Calculated properties

1. ZrMo2O7 (P-1): r²SCAN+rVV10 volume 11.8 Å³ per atom
2. rhombohedral dichromium triselenide (R3̄c): HSE06 calculated band gap 0.50 eV
3. Fr2LiYbBr6 (Fm-3m): r²SCAN+rVV10 field gradient Vzz (Fr) -0.159 ×10²¹ V/m², field gradient's asymmetry (Fr) 0.00, field gradient Vzz (Li) 0.00 ×10²¹ V/m², field gradient Vzz (Br) 12.2 ×10²¹ V/m², field gradient's asymmetry (Br) 0.19, quadrupole coupling size (Br) 90.9 MHz
4. tetragonal hafnium platinum bismuth antimonide (Hf₃Pt₄Bi₂Sb₂) (I4̄2m), free carriers (electrons): HSE06 + SOC Seebeck coefficient at 600 K (doping 1e+18 per cm³) -441 μV/K, Seebeck coefficient at 600 K (doping 1e+19 per cm³) -249 μV/K, Seebeck coefficient at 600 K (doping 1e+20 per cm³) -92 μV/K
5. Hg0.3125Mg0.6875Se/InP on InP(110): HSE06 + SOC hole barrier from the first layer into the second -0.555 eV, calculated first layer's gap 1.898 eV, calculated second layer's gap 1.384 eV
6. AgInS2 (R-3m), In on Ag's site, in the growth that favours it most: r²SCAN with HSE06 band edges (remark: further charges may be stable) formation energy with Fermi level at valence band top (charge +2) -1.07 eV
7. Ta4SeS (P4mm): rev-vdW-DF2 barrier to sliding 12.26 meV/Å², barrier to sliding, at the harder gap if there are two 12.26 meV/Å²
8. tetragonal intermetallic Nb₂MoGa₂ (P4/mbm), (101) surface plane, film thickness 9.3 Å: r2SCAN work function 4.04 eV
9. Cs2Au2SnS4 (Fddd), (011) surface, ending in Cs over S: r²SCAN+rVV10 tensile surface stress averaged over directions 0.2 N/m
10. orthorhombic pentasodium aluminate (Pmmn): r2SCAN hole mass (along a) 5.1 m_e, hole mass (along c) 9.4 m_e, hole mass (along b) 11 m_e
11. trigonal potassium manganese tin bromide (KMn₂SnBr₈) (P3̄): r²SCAN+U+rVV10 mean electron mass 0.35 electron masses
12. orthorhombic Zr₆Si₂BC (Amm2), superlattice period 2 + 2: PBEsol energy of formation -0.77 eV per atom